Calculated properties

compound	space group	case	method	remark	result
VMn2Fe5	I4/mmm, tetragonal	-	DFT-r2SCAN	-	electronic DOS at the Fermi energy 0.71 per eV per atom
Si-I	-	Ga_Si–Li_i pair	DFT-HSE06	-	net spin magnetic moment m_s at defect charge 0 0 μ_B
CrVO4	Pmn21, orthorhombic	-	r2SCAN+U	-	theoretical minimum vertical gap between the valence and conduction bands 0.77 eV
ZrMn6Ge6	P6/mmm, hexagonal	-	DFT-r2SCAN	-	vibrational free energy at 50 K 37 meV/atom; vibrational free energy at 100 K 35 meV/atom; vibrational free energy at 200 K 20 meV/atom; vibrational free energy at 298 K -5 meV/atom; vibrational free energy at 600 K -123 meV/atom; vibrational free energy at 1000 K -338 meV/atom
Ta6W2Mo	C2/m	-	DFT-r2SCAN	-	V/N 17.2 Å³ per atom
LuBiO3	R-3, rhombohedral	-	DFT-r2SCAN	-	formation energy per atom -2.50 eV/atom
MgPt3B	R-3m, rhombohedral	-	DFT-r2SCAN	-	ε_2 at 0.5 eV excluding the intraband (Drude) term 53; ε_2 at 0.75 eV excluding the intraband (Drude) term 35; ε_2 at 1 eV excluding the intraband (Drude) term 24; ε_2 at 1.25 eV excluding the intraband (Drude) term 22; ε_2 at 1.5 eV excluding the intraband (Drude) term 22; ε_2 at 2 eV excluding the intraband (Drude) term 20
InCu3O2	P2, monoclinic	-	DFT-PBEsol	-	lowest Γ-point phonon frequency excluding acoustic modes (imaginary reported as negative) 15.67 1/cm
Ag2CdSiSe2S2	C2	-	DFT-r2SCAN	-	elastic shear modulus 16 GPa; elastic modulus (E) 43 GPa
Al4SbAs3	P-43m, cubic	self-trapped electron polaron	r2SCAN+rVV10	no self-trapped carrier was found	E_ST 0.00 eV
Na2CaGe	Pmmn, orthorhombic	-	DFT-r2SCAN	-	b-axis hole effective mass 0.63 m_e; m_h* along c 0.68 m_e; a-axis hole mass m_h,a 1.3 m_e
KCaBiF6	P-6	-	DFT-r2SCAN	-	formation energy relative to the convex hull 17 meV/atom; atomisation energy per atom 4.43 eV/atom; D_calc 5.38 g cm⁻³; energy of formation including the spin-orbit interaction -3.192 eV/atom
BiGeF5	P1, triclinic	-	DFT-r2SCAN	-	highest polar longitudinal optical phonon frequency 576 1/cm
GeH3Cl	Cmc21, orthorhombic	at a pressure of 3 GPa	r2SCAN+D3(BJ)	-	theoretical band gap 5.04 eV
YbPd2Ge2	I4/mmm	-	DFT-r2SCAN	-	ε_2 at 3 eV excluding the intraband (Drude) term 7.7; ε_2 at 5 eV excluding the intraband (Drude) term 5.8
Cu2InAlTe4 (101) surface	I-4, tetragonal	Cu termination above Te and Cu, from the bulk band edges	DFT-HSE06	-	surface ionization potential 5.26 eV